Calculated properties

Within DFT-r2SCAN, orthorhombic iron disilicide is found to have a slope of the VB edge energy vs. temperature at T = 300 K in a fixed cell of 0.12 meV/K, a zero-point renormalization of the valence band maximum at fixed lattice parameters of 40 meV and a valence band edge shift at 300 K (fixed lattice) of 59 meV.

Within DFT-r2SCAN, Zn3BeSe4 (P-43m) is found to have a fixed-lattice dE_CBM/dT at 300 K of -0.21 meV/K, a ZPR_c at fixed lattice constants of -33 meV and a conduction band edge shift at 300 K (fixed lattice) of -79 meV.

Within DFT-r2SCAN, PrCl2F (P6_3/mmc) is found to have a fixed-lattice dE_CBM/dT at 300 K of -0.28 meV/K, a ZPR_c at fixed lattice constants of -128 meV and a conduction band edge shift at 300 K (fixed lattice) of -173 meV.